DFT results

C7H8N2O4 (space group P-1, triclinic); r2SCAN+rVV10; elastic stiffness constant C45: 3.4 GPa; elastic stiffness constant C46: -2.3 GPa; elastic stiffness constant C56: -1.5 GPa
W3Ag (space group Immm); EAM (force field) (remark: doubtful: it relaxed to a cell whose proportions differ from the given one's by over 8%); softest optical mode frequency at q = 0 (negative if unstable): 103.1 cm⁻¹
Ta5Ga2Ge (space group I4/mcm, tetragonal); DFT (r2SCAN); B_0: 206 GPa
ZnSe (space group P3m1, trigonal); hybrid DFT (HSE06); calculated energy gap: 2.4 eV [experiment: ZnSe (F-43m): band gap 2.8 eV (0 K)]
non-crystalline S50Ge36Se14; r2SCAN with HSE06's shift (remark: a learned potential made the glass; this method failed a lab check: Tauc gap, between like materials); calculated Tauc-plot optical bandgap: 2.08 eV
non-crystalline La0.58Si0.42O1.47N0.16; a learned potential; mass density: 4.987 g cm⁻³; atomic number density ρ_0: 66.843 atoms/nm³; cation coordination number (average): 5.898
Li2PdO2 (space group Immm, orthorhombic), electrons in the conduction band; r2SCAN+SOC; thermopower at 300 K for a doping level of 1e+18 cm⁻³: -587 μV K⁻¹; thermopower at 300 K for a doping level of 1e+19 cm⁻³: -389 μV K⁻¹; thermopower at 300 K for a doping level of 1e+20 cm⁻³: -201 μV K⁻¹; thermopower at 300 K for a doping level of 1e+21 cm⁻³: -65 μV K⁻¹
CaMg2TeO6 (space group R3, rhombohedral), 600 K; DFT (r2SCAN); 100 × F_cubic/F_harmonic at classical thermal displacements: 19; four-phonon scattering as a percentage of all scattering of heat-carrying phonons: 7; wave-like tunneling share of κ_L in percent: 17
MgHfIrGa (space group F-43m, cubic); DFT (r2SCAN); bulk modulus divided by modulus of rigidity: 3.26; longitudinal elastic wave velocity (v_l): 4.19 km s⁻¹; v_t: 1.95 km s⁻¹; mean sound velocity v_m: 2.20 km s⁻¹; Debye temperature θ_D: 256 K; minimum lattice thermal conductivity: 0.69 W/(m·K)
Sr5In2Al3Sn (space group P-6m2, hexagonal); DFT (r2SCAN); DOS at the Fermi level (SOC included): 0.39 per eV per atom
Ba4Te3S (space group Pm-3m, cubic); SCAN; mean atomic volume: 41 Å³ per atom
RbMg4P2As (space group P4/mmm, tetragonal); MVS; CBM effective mass: 0.38 m₀
C2H6MgO6 (space group Pbca, orthorhombic); r2SCAN+rVV10; elastic stiffness constant C44: 52.9 GPa; elastic stiffness constant C55: 15.4 GPa; elastic stiffness constant C66: 13.2 GPa
ZnBeTe2 (space group P-4m2), holes; HSE06+SOC; thermopower at 300 K for a doping level of 1e+18 cm⁻³: 376 μV K⁻¹; thermopower at 300 K for a doping level of 1e+19 cm⁻³: 205 μV K⁻¹; thermopower at 300 K for a doping level of 1e+20 cm⁻³: 97 μV K⁻¹; thermopower at 300 K for a doping level of 1e+21 cm⁻³: 28 μV K⁻¹
Y2Au3ZnAl4 (space group P-4m2, tetragonal); DFT (r2SCAN); elastic stiffness constant C11: 167 GPa; elastic stiffness constant C12: 57.2 GPa; elastic stiffness constant C13: 91.5 GPa; elastic stiffness constant C33: 152 GPa; elastic stiffness constant C44: 44.2 GPa; elastic stiffness constant C66: 39.4 GPa
ZnAl2O4 spinel; r2SCANh; calculated smallest direct band-gap energy E_g,dir: 5.79 eV
Ca3Ga5 (space group Cmcm); DFT (r2SCAN); CIE L*: 80; CIELAB red-green coordinate a*: 3; b*: -4; chroma C*: 5
tetragonal Nb3Si(100) on hexagonal Na3Sb(10-11); r2SCAN+rVV10; shortest interfacial contact distance: 2.75 angstrom; interface dipole Δ: 1.87 eV
Al4P3As (space group R3m), -1.5% biaxial strain in the (0001) plane; DFT (r2SCAN); unit-cell parameter a: 3.846 angstrom; unit-cell edge length c: 38.56 angstrom; ρ: 2.781 g cm⁻³; mean distance to the closest neighbouring atom: 2.365 angstrom; shortest P–neighbor distance in the first coordination shell: 2.360 angstrom; longest P bond length in the first coordination shell: 2.369 angstrom
Li2MnV(PO4)2F2 (space group P-1, triclinic); r2SCAN+U; mean atomic volume: 11 Å³ per atom
Ca2ScRh7P3 (space group I-4m2); DFT (r2SCAN); bulk resistivity times mean free path along the axis where the product is largest: 54.1 ×10⁻¹⁶ Ω m²
Sr3Mg4Ag4 (space group Immm); DFT (r2SCAN); bulk resistivity times mean free path along the axis where the product is largest: 22.0 ×10⁻¹⁶ Ω m²
ScHf2VC4 (space group P2/m, monoclinic), biaxial ε_∥ = -4.5%, (010) plane; DFT (PBEsol); N(E) within ~0.2 eV of E_F: 0.198 states/eV per atom; elastic strain energy: 83.92 meV per atom; average in-plane stress (tensile positive): -28.06 GPa
Mn5CrO8 (space group C2/m); r2SCAN+U shifted to the HSE06 gap; calculated absorption onset relative to the band gap: 0.21 eV; E_onset (direct absorption, α = 10/μm): 3.36 eV; direct-transition absorption coefficient α(589 nm): 0.00 per μm; ideal solar cell efficiency for a 0.5 μm thick absorber with direct absorption only: 8.5 %